non-crystalline ZnO-SnO2-HfO2 (molar ratio 43:40:17) | r2SCAN+rVV10 (remark: a learned potential made the glass) | optical relative permittivity ε_opt 4.29 | zero-frequency dielectric constant 16.8
amorphous In73Si27 oxide | r2SCAN+rVV10 (remark: a learned potential made the glass) | optical relative permittivity ε_opt 3.76 | zero-frequency dielectric constant 12.9